Q: What does PBE give for Ti2O3 (space group P-4m2)?
A: The net magnetic moment is 0.00 μB/formula unit.

Task: estimate the r2SCAN+U result for Li2Fe(O2)(PO4) (space group P21/m).
Answer: magnetic moment 0.00 μB/formula unit

Task: estimate the HSE06 result for Fe2Co2Pt5Au3 (space group Cm) (remark: another spin order may be lower).
Answer: magnetic moment 13.79 μB/formula unit

Task: estimate the HISS result for NiO (space group R-3m).
Answer: total magnetic moment 0.00 μB/formula unit

Q: What does r2SCAN+rVV10 give for BaBeO2 (space group I4/mcm)?
A: The total spin moment per formula unit is 0.00 μB.

Task: estimate the PBEsol result for Pd3ZnPbS2 (space group R-3m).
Answer: magnetic moment 0.00 μB/formula unit

Task: estimate the r2SCAN result for Zr2HgBiN (space group P-3m1).
Answer: total spin moment 0.00 μB/formula unit

Task: estimate the HSE06 result for InTaO3 (space group R-3).
Answer: net moment per formula unit 0.00 μB

Q: What does r2SCAN+D4 give for (POCl3)(PO2Cl3) (space group P1)?
A: The total spin moment per formula unit is 0.00 μB.

Task: estimate the r2SCANh result for NaMgAs (space group P4/nmm).
Answer: magnetic moment per formula unit 0.00 μB

Q: What does r2SCAN+rVV10 give for Ta3N4 (space group I4/mmm)?
A: The magnetic moment is 0.00 μB per formula unit.

Q: What does r2SCAN give for ScMgB (space group P-3m1)?
A: The magnetic moment is 0.00 μB per formula unit.

Q: What does r2SCAN give for Li3NdAs2 (space group P-3m1) (remark: 4f moments left out)?
A: The net magnetic moment is 0.00 μB per formula unit.

Task: estimate the PBE result for CsMgAlF6 (space group Imma).
Answer: total spin moment per formula unit 0.00 μB

Q: What does r2SCAN give for Lu4N2S3 (space group C2/m)?
A: The magnetic moment is 0.00 μB per formula unit.

Task: estimate the r2SCAN result for Rb2KAlF6 (space group Fm-3m).
Answer: net moment per formula unit 0.00 μB

Task: estimate the r2SCAN result for LiAl(CO3)2 (space group R-3).
Answer: total spin moment 0.00 μB/formula unit

Q: What does HSE06 give for GaNb3S6 (space group P6322)?
A: The magnetic moment per formula unit is 0.00 μB.

Task: estimate the HISS result for Hf2WTiO8 (space group Cmm2) (remark: another spin order may be lower).
Answer: magnetic moment 2.00 μB per formula unit

Q: What does LDA give for Hf8Co2MgAg (space group I4/mmm)?
A: The magnetic moment is 0.34 μB per formula unit.

Task: estimate the r2SCAN+rVV10 result for Ba3InSb3 (space group Cmce).
Answer: net magnetic moment 0.00 μB/formula unit

Q: What does r2SCAN+rVV10 give for TiVO4(NO3) (space group P21/c)?
A: The total spin moment is 0.00 μB per formula unit.

Q: What does r2SCAN+U+rVV10 give for NaTl3Mn2Cl8 (space group P-3m1)?
A: The total spin moment per formula unit is 0.00 μB.

Q: What does r2SCAN give for NaCaSbF6 (space group P3)?
A: The magnetic moment is 0.00 μB/formula unit.